Simulation summary

## Mg2Pd5ZnB2 in P4/mbm
r²SCAN results
number of 4d electrons per palladium atom in filled states: 9.3
normalized first moment of the occupied Pd 4d projected density of states about EF: -4.02 eV
number of 3d electrons per zinc atom in filled states: 10
normalized first moment of the occupied Zn 3d projected density of states about EF: -7.57 eV
number of 2p electrons per boron atom in filled states: 2.6
normalized first moment of the occupied B 2p projected density of states about EF: -4.63 eV

## Nb3WSe8 in Cm
r2SCAN+rVV10 results
number of 4d electrons per niobium atom in filled states: 4.1
number of 5d electrons per tungsten atom in filled states: 4.9
normalized first moment of the occupied W 5d projected density of states about EF: -2.80 eV
number of 4p electrons per selenium atom in filled states: 4.3
normalized first moment of the occupied Se 4p projected density of states about EF: -3.01 eV

## Sc6SiTe3S2 in C2/m
r²SCAN results
number of 5p electrons per tellurium atom in filled states: 4.7
normalized first moment of the occupied Te 5p projected density of states about EF: -3.94 eV
number of 3p electrons per sulfur atom in filled states: 4.8
normalized first moment of the occupied S 3p projected density of states about EF: -5.45 eV

## NaZnHP2O7 in P-1
r²SCAN results
number of 2p electrons per oxygen atom in filled states: 5.1
centroid of the occupied O 2p PDOS (E_VBM = 0): -2.91 eV

## C14H12AgN3O5 in P-1
r2SCAN+rVV10 results
number of 2p electrons per nitrogen atom in filled states: 3.0
centroid of the occupied N 2p PDOS (E_VBM = 0): -5.43 eV
number of 1s electrons per hydrogen atom in filled states: 0.7
centroid of the occupied H 1s PDOS (E_VBM = 0): -5.85 eV

## PdSiTe4 in C2/m
r2SCAN+rVV10 results
number of 4d electrons per palladium atom in filled states: 9.1
normalized first moment of the occupied Pd 4d projected density of states about EF: -4.24 eV
number of 3p electrons per silicon atom in filled states: 2.6
number of 5s electrons per tellurium atom in filled states: 1.8
normalized first moment of the occupied Te 5s projected density of states about EF: -11.50 eV
number of 5p electrons per tellurium atom in filled states: 4.1

## NaInSnBr4 in P21/m
r2SCAN+rVV10 results
number of 5s electrons per indium atom in filled states: 1.9
centroid of the occupied In 5s PDOS (E_VBM = 0): -2.27 eV
number of 5p electrons per indium atom in filled states: 0.8
number of 5s electrons per tin atom in filled states: 1.9
centroid of the occupied Sn 5s PDOS (E_VBM = 0): -5.06 eV
number of 5p electrons per tin atom in filled states: 1.5

## Ba2Ag4GaSn3 in P-4m2
r²SCAN results
number of 5p electrons per barium atom in filled states: 6.0
normalized first moment of the occupied Ba 5p projected density of states about EF: -13.58 eV
number of 4d electrons per silver atom in filled states: 9.8
normalized first moment of the occupied Ag 4d projected density of states about EF: -4.99 eV
number of 4s electrons per gallium atom in filled states: 1.6
normalized first moment of the occupied Ga 4s projected density of states about EF: -5.65 eV